With r2SCAN, we obtain for monoclinic Cu2ZnIn2Se2S3 (space group Cm) (remark: doubtful: the gap is so narrow that the bands may be inverted) a hole mass (harmonic mean over directions) of 0.233 m_e.